DD-r2SCANH with spin-orbit coupling run on molybdenum oxide MoO3 [Cmcm] finished: excess of the least direct gap over the band gap by DD-r2SCANH = 0.00 eV
r2SCAN+U run on rubidium chromium fluoride RbCr2F6 [P4122] finished: volume = 15.8 Å³/atom